Simulation summary

## Zr6CO(10-10) slab (P-31c), terminated by a half-occupied layer of Zr4O2, with Zr4C beneath
r2SCAN results
perpendicular relaxation of the outermost oxygen atoms away from the slab's central plane: -0.53 angstrom

## Ba2Cu(BO3)2 (C2/m), (31-1) surface, ending in O over B
r2SCAN results
perpendicular relaxation of the outermost oxygen atoms away from the slab's central plane: -0.23 angstrom

## CuGa3As2Se2(114) slab (P-4m2), CuGa3As2Se2-terminated, with CuGa3As2Se2 beneath
r2SCAN results
perpendicular relaxation of the outermost arsenic atoms away from the slab's central plane: 0.25 angstrom
perpendicular relaxation of the outermost copper atoms away from the slab's central plane: -0.56 angstrom

## hexagonal Laves phase ScRu2(10-11) slab, terminated by a half-occupied layer of Ru, with ScRu beneath
r2SCAN results
perpendicular relaxation of the outermost ruthenium atoms away from the slab's central plane: -0.25 angstrom

## VB3(010) slab (C2/m), VB3-terminated, with VB3 beneath
r2SCAN results
perpendicular relaxation of the outermost vanadium atoms away from the slab's central plane: -0.10 angstrom

## La5V3O7Se6(001) slab (Pmmn), Se-terminated, with 2 La beneath
r2SCAN results
perpendicular relaxation of the outermost selenium atoms away from the slab's central plane: 0.17 angstrom

## BaCo2(PO4)2 (R-3), (0001) surface, ending in half a plane of Ba over O
r2SCAN+U results
perpendicular relaxation of the outermost barium atoms away from the slab's central plane: -0.46 angstrom

## Sc3CuO (Cmcm), (130) surface, ending in Cu over Sc
r2SCAN results
perpendicular relaxation of the outermost copper atoms away from the slab's central plane: -0.24 angstrom

## Mg4TeSe2S(114) slab (P-4m2), Mg2Se-terminated, with TeS beneath
r2SCAN+rVV10 results
perpendicular relaxation of the outermost magnesium atoms away from the slab's central plane: -0.49 angstrom
perpendicular relaxation of the outermost selenium atoms away from the slab's central plane: 0.09 angstrom

## MgNiSnO4(101) slab (Imma), terminated by a half-occupied layer of Ni, with Mg beneath
r2SCAN+U results
perpendicular relaxation of the outermost nickel atoms away from the slab's central plane: -0.22 angstrom

## PdAuIn2(0001) slab (P-3m1), terminated by a half-occupied layer of Au, with In beneath
r2SCAN results
perpendicular relaxation of the outermost gold atoms away from the slab's central plane: -0.09 angstrom

## TaMoC(110) slab (P4/nmm), TaMoC-terminated, with TaMoC beneath
r2SCAN results
perpendicular relaxation of the outermost tantalum atoms away from the slab's central plane: -0.15 angstrom
perpendicular relaxation of the outermost molybdenum atoms away from the slab's central plane: -0.06 angstrom
perpendicular relaxation of the outermost carbon atoms away from the slab's central plane: 0.08 angstrom

## Fe5(PO4)4(01-1) slab (P-1), FeO-terminated, with O beneath
r2SCAN+U results
perpendicular relaxation of the outermost oxygen atoms away from the slab's central plane: 0.13 angstrom
perpendicular relaxation of the outermost iron atoms away from the slab's central plane: -0.46 angstrom

## Y2Ni2Ga(101) slab (Immm), terminated by a half-occupied layer of Ga, with Y beneath
r2SCAN results
perpendicular relaxation of the outermost gallium atoms away from the slab's central plane: -0.28 angstrom

## chalcopyrite ZnSnP2 (I-42d), (001) surface, ending in half a plane of P over ZnSn
r2SCAN results
perpendicular relaxation of the outermost phosphorus atoms away from the slab's central plane: 0.01 angstrom

## ZnVO3 (P-1), (010) surface, ending in O over VO
r2SCAN results
perpendicular relaxation of the outermost oxygen atoms away from the slab's central plane: 0.01 angstrom

## HoCu4Ag(110) slab (F-43m), terminated by a half-occupied layer of Cu, with HoCu2Ag beneath
r2SCAN results
perpendicular relaxation of the outermost copper atoms away from the slab's central plane: -0.17 angstrom

## GdCuGe(10-12) slab (P63/mmc), CuGe-terminated, with 2 Gd beneath
r2SCAN results
perpendicular relaxation of the outermost germanium atoms away from the slab's central plane: -0.12 angstrom
perpendicular relaxation of the outermost copper atoms away from the slab's central plane: -0.20 angstrom

## SrAu2O4(121) slab (I41/a), terminated by a half-occupied layer of Au, with O beneath
r2SCAN results
perpendicular relaxation of the outermost gold atoms away from the slab's central plane: -0.71 angstrom

## Hf4CoP(001) slab (P4/mcc), terminated by a half-occupied layer of CoP, with 4 Hf beneath
r2SCAN results
perpendicular relaxation of the outermost cobalt atoms away from the slab's central plane: -0.21 angstrom
perpendicular relaxation of the outermost phosphorus atoms away from the slab's central plane: -0.30 angstrom

## sodium disilicate(10-2) slab (P21/c), O-terminated, with O and Si beneath
r2SCAN results
perpendicular relaxation of the outermost oxygen atoms away from the slab's central plane: -0.10 angstrom

## NiPd3 (P4/mmm), (100) surface, ending in half a plane of NiPd over 2 Pd
r2SCAN results
perpendicular relaxation of the outermost nickel atoms away from the slab's central plane: -0.26 angstrom
perpendicular relaxation of the outermost palladium atoms away from the slab's central plane: -0.13 angstrom

## CoNbO4(100) slab (C2/m), O-terminated, with Nb beneath
r2SCAN+U results
perpendicular relaxation of the outermost oxygen atoms away from the slab's central plane: -0.20 angstrom

## Bi2In2Te5(10-11) slab (P-3m1), Te-terminated, with Te, Bi, In and Te beneath
r2SCAN+rVV10 results
perpendicular relaxation of the outermost tellurium atoms away from the slab's central plane: -0.31 angstrom

## Mg3ReH7 (P63/mmc), (11-20) surface, ending in half a plane of H over Mg3ReH3
r2SCAN results
perpendicular relaxation of the outermost hydrogen atoms away from the slab's central plane: 0.05 angstrom

## LaNiP (P63/mmc), (10-10) surface, ending in half a plane of La over NiP
r2SCAN results
perpendicular relaxation of the outermost lanthanum atoms away from the slab's central plane: -0.26 angstrom

## TbRu2Ge2(001) slab (I4/mmm), terminated by a half-occupied layer of Tb, with Ge beneath
r2SCAN results
perpendicular relaxation of the outermost terbium atoms away from the slab's central plane: -0.57 angstrom

## NaPTeO5(10-1) slab (P-1), Na-terminated, with O beneath
r2SCAN results
perpendicular relaxation of the outermost sodium atoms away from the slab's central plane: -0.41 angstrom

## BiZn2VO6(100) slab (P-1), O-terminated, with O and O beneath
r2SCAN results
perpendicular relaxation of the outermost oxygen atoms away from the slab's central plane: -0.54 angstrom

## Y3Cu2 (Cmmm), (001) surface, ending in half a plane of Y over YCu2
r2SCAN results
perpendicular relaxation of the outermost yttrium atoms away from the slab's central plane: -0.21 angstrom

## KCu4S3(001) slab (P4/mmm), terminated by a half-occupied layer of K, with S beneath
r2SCAN results
perpendicular relaxation of the outermost potassium atoms away from the slab's central plane: -0.43 angstrom

## Ca2BN2H(100) slab (Pnma), Ca-terminated, with H beneath
r2SCAN results
perpendicular relaxation of the outermost calcium atoms away from the slab's central plane: -0.25 angstrom